Computed values

According to HSE06+D3, ZnTe (space group #216) has a conventional cell volume of 220.8 Å³ and a number of formula units Z of 4.
At the hybrid DFT (HSE06) level, Mg3Sc3Zn2Al (space group P-62m) shows a conventional cell volume (9 atoms) of 183.1 Å³.
At the DFT (PBEsol) level, Co₂BC (space group #187) shows a conventional cell volume (Z = 4) of 127.6 Å³ and a volume per atom of 7.977 Å³.
According to DFT (r2SCAN), IrGe₂ (space group #140) has a conventional cell volume (Z = 4) of 190.5 Å³ and a volume per atom of 15.88 Å³.
According to r2SCAN+rVV10, HfZr2Ti3N6 (space group C2/m) has a conventional cell volume of 255.8 Å³, a number of formula units Z of 2 and a volume per atom of 10.66 Å³.
According to DFT (r2SCAN), Sc4FeGa3 (space group P4/mmm) has a conventional cell volume (Z = 1) of 145.0 Å³.
At the PET-MAD-S 1.6 (machine-learned potential) level, Al₄B₂P₅N (space group #1) shows a conventional cell volume (12 atoms) of 185.5 Å³ and a volume per atom of 15.46 Å³.
According to DFT (r2SCAN), spinel CdRh₂O₄ has a conventional cell volume of 685.1 Å³, a number of atoms in the cell of 56 and a volume per atom of 12.23 Å³.
At the DFT-LDA level, omega-phase Ti shows a conventional cell volume of 47.40 Å³ and a number of atoms in the cell of 3.
According to DFT (r2SCAN), Na₄GaTiSi₂O₈(PO₄) (space group #9) has a conventional cell volume of 968.5 Å³ and a number of formula units Z of 4.
At the DFT (r2SCAN) level, Mg(IO₃)₂ (space group #4) shows a conventional cell volume (18 atoms) of 268.7 Å³.
At the DFT-LDA level, NbRuBi (space group #216) shows a conventional cell volume of 236.3 Å³ and a number of formula units Z of 4.
According to DFT (r2SCAN), Sc6Co2Ga (space group Immm) has a conventional cell volume of 699.5 Å³, a number of atoms in the cell of 36 and a volume per atom of 19.43 Å³.
At the DFT (r2SCAN) level, L12-ordered Au₃Cu shows a conventional cell volume (4 atoms) of 65.52 Å³ and a volume per atom of 16.38 Å³.
At the DFT (PBEsol) level, Y2Au3Ge (space group Pmm2) shows a conventional cell volume of 123.3 Å³ and a number of atoms in the cell of 6.
At the rev-vdW-DF2 level, TeSePtS₆ (space group #8) shows a conventional cell volume (18 atoms) of 396.9 Å³ and a volume per atom of 22.05 Å³.
According to MACE-MPA-0 (machine-learned potential), ScNi₃Ga₂ (space group #194) has a conventional cell volume (12 atoms) of 165.4 Å³.
At the r2SCANh level, SrTi(BO₃)₂ (space group #148) shows a conventional cell volume (hexagonal axes) of 335.7 Å³, a number of atoms in the cell of 30 and a volume per atom of 11.19 Å³.
According to hybrid DFT (HSE06), IrBiP (space group #14) has a conventional cell volume of 233.9 Å³, a number of formula units Z of 4 and a volume per atom of 19.49 Å³.
According to r2SCAN+U, Fr₃PuO₄(OH)₂·3H₂O (space group #15) has a conventional cell volume (Z = 4) of 1209 Å³ and a volume per atom of 14.39 Å³.
At the MACE-MPA-0 (machine-learned potential) level, GaSe (space group #194) shows a conventional cell volume of 87.72 Å³ and a number of atoms in the cell of 4.
According to PET-OMAD-S (machine-learned potential), ScGa2 (space group Fd-3m) has a conventional cell volume of 407.9 Å³ and a number of formula units Z of 8.
At the DFT (r2SCAN) level, double perovskite Ca₂AlTaO₆ shows a conventional cell volume of 221.2 Å³ and a number of formula units Z of 2.
At the DFT (PBEsol) level, MnPtFe4 (space group Cmmm) shows a conventional cell volume (Z = 2) of 145.6 Å³.